Computed values

| Compound | Symmetry | Case | Functional | Phonon frequency below which 50% of the heat is carried for a grain size of 100 nm [cm-1] | Phonon frequency below which 90% of the heat is carried for a grain size of 100 nm [cm-1] |
|---|---|---|---|---|---|
| orthorhombic Ca2SiS4 | Pnma, #62 | for T = 600 K | DFT-r2SCAN | 61 | 166 |